DFT results

Mo3 S3 Se1 Te2 (space group Cm, no. 8), two-dimensional structure, 2 monolayers by rVV10 -> energy of cleavage 0.52 J m⁻²
Ga2 Mg2 S5 (space group P-3m1, no. 164), two-dimensional structure, 1 monolayer by HSE06+D3 -> energy of cleavage 0.22 J m⁻²
Mo1 S2 Se2 W1 (space group C2/m, no. 12), two-dimensional structure, 2 monolayers by rVV10 -> energy of cleavage 0.46 J m⁻²
Pt1 Se6 Ti1 V1 (space group Cm, no. 8), two-dimensional structure, 2 monolayers by r²SCAN+D3(BJ) -> energy of cleavage 0.45 J m⁻²